We ran r2SCAN meta-GGA on α-AlTi3C2 and found that its (s11 + s12) at T = 0 K is 2.39 1/TPa, its S13 at 0 K is -0.52 1/TPa and its S33 at 0 K is 3.45 1/TPa.

When tetragonal ordered In0.5Ga0.5N (I-42d, tetragonal) is calculated with r2SCAN meta-GGA, the (s11 + s12) at T = 0 K is 5.25 1/TPa, the S13 at 0 K is -3.31 1/TPa and the S33 at 0 K is 8.90 1/TPa.